Simulation summary

formula, space group, method, result
Ti₃VN₄, "Pm3̄m, cubic", DFT-r2SCAN, specific heat capacity at 300 K 0.604 J/g·K; Cel 1.6 J/(mol K)
C15 CaNi2, Fd-3m, "r2SCAN, harmonic, at constant volume", lattice specific heat at 298 K in the harmonic approximation (r2SCAN) 70.5 J/(mol K)
Mo₂RhPt, "P4/mmm, tetragonal", DFT-PBEsol, lowest Γ-point phonon frequency excluding acoustic modes (imaginary reported as negative) 114.0 cm^-1; coefficient of linear expansion at 300 K averaged over the three principal axes 7.034 10⁻⁶/K; linear thermal expansion coefficient perpendicular to the c axis at 300 K 7.550 10⁻⁶/K; linear thermal expansion coefficient parallel to the c axis at 300 K 6.004 10⁻⁶/K; mode-averaged Grüneisen parameter at T = 300 K 2.329; heat capacity at constant pressure (300 K) 97.76 J/(mol K)
PbSb₂Te₄, "R3̄m, rhombohedral", r2SCAN+rVV10, heat capacity at 50 K and constant volume 109.9 J/(mol K); heat capacity at 100 K and constant volume 153.3 J/(mol K); heat capacity at 200 K and constant volume 168.7 J/(mol K); heat capacity at 298 K and constant volume 172.2 J/(mol K); heat capacity at 600 K and constant volume 173.6 J/(mol K); heat capacity at 1000 K and constant volume 174.3 J/(mol K)